Simulation summary

- CdHg5Te6 (P31m): MVS hole effective mass (harmonic mean over directions) 0.248 mₑ
- BaCo2NbN3 (P4/nmm): DFT-r2SCAN (remark: the magnetic order is undecided) maximum magnetic moment on an individual atom 1.54 μB, saturation magnetization 0.34 T, spin polarization ratio at the Fermi energy (absolute value) 55 %, energy of the lowest non-ferromagnetic order relative to the ferromagnetic state 3 meV per magnetic atom
- TaSe2 (P63mc): r2SCAN+rVV10 L* value 66, CIE a* 11, CIELAB yellow-blue coordinate b* 22, chroma C* 25
- Cs3YBi2 (Ibam): DFT-HSE06 calculated direct gap Eg^dir 0.86 eV, calculated band gap including spin-orbit coupling 0.63 eV
- beta-Na2S2 (P63/mmc): r2SCANh calculated direct gap Eg^dir 2.28 eV
- TlCoF3 (Pm-3m): r2SCAN+U effective mass of electrons 44.00 mₑ
- BaB2Se4 (Cc): r2SCAN+rVV10 B/G ratio 1.84, speed of longitudinal sound waves 3.41 km/s, transverse elastic wave velocity vt 1.92 km/s, average elastic wave velocity vm 2.13 km/s, θD 220 K, glass limit of κ_lat 0.48 W/(m·K)
- Th2Sb3Se (P4mm): r2SCAN+rVV10 volume per atom 28.2 A^3/atom
- BiCoO3 (Pnma): r2SCAN+U absolute value of the nuclear quadrupole coupling constant of cobalt 131 MHz, max. NQR freq. (Co) 28.0 MHz
- CdZnS2 (P-4m2), electrons: r2SCAN + SOC Seebeck coefficient (1e+18 cm⁻³ doping, 600 K) -364 μV K⁻¹, Seebeck coefficient (1e+19 cm⁻³ doping, 600 K) -179 μV K⁻¹, Seebeck coefficient (1e+20 cm⁻³ doping, 600 K) -56 μV K⁻¹
- Pd8AuIn2 (C2/m): DFT-r2SCAN (remark: metallic, and in good metals electrons carry most of the heat) B/G ratio 3.37, speed of longitudinal sound waves 4.29 km/s, transverse elastic wave velocity vt 1.98 km/s, average elastic wave velocity vm 2.23 km/s, θD 263 K, glass limit of κ_lat 0.72 W/(m·K)
- FrLi2Bi (Pmmn): r2SCAN+rVV10 electric field gradient Vzz at Fr -14.5 ×10²¹ V/m², asymmetry parameter of the electric field gradient at Fr 0.37, electric field gradient Vzz at Li 0.23 ×10²¹ V/m², asymmetry parameter of the electric field gradient at Li 0.01, absolute value of the nuclear quadrupole coupling constant of lithium 0.220 MHz, max. NQR freq. (Li) 0.110 MHz
- ZrRh6Ge4 (P-6m2), neutral C interstitial, 33-atom cell: TASK density of electronic states g(E) within roughly 0.4 eV on either side of the Fermi level 0.393 states/eV per atom
- TiF (P3m1): r2SCAN+U+rVV10 minimum Ti–F interatomic distance 2.10 angstrom
- Lu4HfN4 (I4/m): PET-OMat-S (machine-learned potential) ΔEf -1.66 eV atom⁻¹
- TiVO3 (R3c): r2SCAN+U root-mean-square displacement of Ti along one axis at 298 K 0.062 angstrom, root-mean-square displacement of V along one axis at 298 K 0.061 angstrom, root-mean-square displacement of O along one axis at 298 K 0.071 angstrom
- GeSi2 (P-3m1), pressurized to 1.5 GPa: DFT-HSE06 calculated minimum direct band gap 2.002 eV
- C4H4CdN4O6 (P21/c): r2SCAN+rVV10 effective mass of electrons 4.10 mₑ
- HfZr2TiS8 (P2), 2D slab, thickness 1 layer: DFT (LDA) surface ionization potential 6.44 eV
- Rb4CdV5O15Cl (P4): DFT-HSE06 calculated band gap 3.60 eV
- Fm-3m SrF2(111) on P4/mmm K2PdCl4(100): r2SCAN+rVV10 with HSE06 band edges valence-band edge of SrF2 above that of K2PdCl4 -3.33 eV, conduction-band edge of SrF2 above that of K2PdCl4 2.69 eV
- Ca4NH5 (R-3m): diffusion Monte Carlo on cohesion (with LDA's fixed nodes) atomisation energy per atom calculated with diffusion QMC 3.10 eV atom⁻¹
- BaLaMgSbO6 (F-43m), p-type conduction: HSE06 + SOC peak thermoelectric power factor per relaxation time at 300 K 32 ×10¹⁰ W/(m K² s), peak thermoelectric power factor per relaxation time at 600 K 56 ×10¹⁰ W/(m K² s), peak thermoelectric power factor per relaxation time at 900 K 69 ×10¹⁰ W/(m K² s)
- La2Mg6Ga3 (P-62m): DFT-r2SCAN (remark: metallic, and in good metals electrons carry most of the heat) B/G ratio 1.98, speed of longitudinal sound waves 4.54 km/s, transverse elastic wave velocity vt 2.49 km/s, average elastic wave velocity vm 2.78 km/s, θD 286 K, glass limit of κ_lat 0.63 W/(m·K)